Computed values

We ran SevenNet-0 (machine-learned potential) on GdTaS<sub>4</sub> (space group C2/c) and found that its unit cell volume is 537.6 Å³, its number of formula units Z is 4 and its volume per atom is 22.40 Å³. When TaMoPd<sub>10</sub> (space group C2/m) is calculated with HSE, the unit cell volume is 359.1 Å³ and the number of atoms in the cell is 24. When NbWMo<sub>4</sub> (space group P3m1) is calculated with r2SCAN+SOC, the unit cell volume is 96.13 Å³ and the number of atoms in the cell is 6. When bismuth chromite (space group Pnma) is calculated with r2SCAN+rVV10, the unit cell volume is 230.2 Å³ and the number of formula units Z is 4. We ran MACE-MPA-0 (machine-learned potential) on PrAgSb<sub>2</sub> (space group P4/nmm) and found that its unit cell volume is 211.2 Å³ and its number of formula units Z is 2. When Cu2Se (space group P-3m1) is calculated with optPBE-vdW, the unit cell volume is 49.41 Å³ and the number of formula units Z is 1. When Gd<sub>2</sub>MgGeO<sub>6</sub> (space group P2<sub>1</sub>/c) is calculated with r²SCAN, the unit cell volume is 223.6 Å³ and the number of formula units Z is 2. We ran PBE+U on CaCoMnO4 (space group Pnma) and found that its unit cell volume (28 atoms) is 302.1 Å³. We ran r2SCAN+rVV10 on CeMgSbN (space group P4/nmm) and found that its unit cell volume (Z = 2) is 169.3 Å³. When Ta3Cr2 (space group I4/mmm) is calculated with PET-OMat-S (machine-learned potential), the unit cell volume is 155.4 Å³ and the number of formula units Z is 2. When fluorite magnesium difluoride is calculated with rSCAN, the unit cell volume is 117.1 Å³ and the number of atoms in the cell is 12. We ran SevenNet-0 (machine-learned potential) on BaAl<sub>2</sub>Sn<sub>3</sub> (space group P6/mmm) and found that its unit cell volume is 167.2 Å³ and its number of atoms in the cell is 6. We ran GGA-PBEsol on MoNi<sub>2</sub> (space group Cmcm) and found that its unit cell volume is 142.5 Å³ and its number of formula units Z is 4. We ran r²SCAN on ordered In<sub>0.6</sub>Al<sub>0.4</sub>As<sub>0.4</sub>Sb<sub>0.6</sub> (space group Cm) and found that its unit cell volume (20 atoms) is 599.5 Å³. We ran SevenNet-l3i5 (machine-learned potential) on In<sub>2</sub>GeSiO<sub>7</sub> (space group Cm) and found that its unit cell volume is 284.0 Å³ and its number of atoms in the cell is 22. When Ag<sub>4</sub>TeS<sub>5</sub> (space group I4/m) is calculated with GGA-PBEsol, the unit cell volume is 369.7 Å³, the number of formula units Z is 2 and the volume per atom is 18.48 Å³. When Ca2AuZn2 (space group Immm) is calculated with HISS, the unit cell volume (10 atoms) is 233.0 Å³. When GdFe3(BO3)4 (space group R32) is calculated with rev-vdW-DF2, the unit cell volume (hexagonal axes) is 607.2 Å³ and the number of formula units Z is 3. When Ca<sub>4</sub>AuSnN<sub>2</sub> (space group Amm2) is calculated with r2SCAN+D3(BJ), the unit cell volume (Z = 2) is 328.1 Å³. We ran r²SCAN on AgLaGe₂S₆ (space group C2/c, monoclinic) and found that its unit cell volume is 966.8 Å³ and its number of formula units Z is 4. When Ta<sub>2</sub>Mo<sub>3</sub> (space group I4/mmm) is calculated with r²SCAN, the unit cell volume (Z = 2) is 164.4 Å³. We ran r2SCAN+D3(BJ) on HfWN (space group P3m1) and found that its unit cell volume (3 atoms) is 40.35 Å³. When hcp elemental thallium is calculated with GGA-PBEsol, the unit cell volume is 56.99 Å³ and the number of atoms in the cell is 2. We ran r2SCAN+rVV10 on Ba<sub>5</sub>GaI<sub>4</sub> (space group I4/m) and found that its unit cell volume (20 atoms) is 855.0 Å³.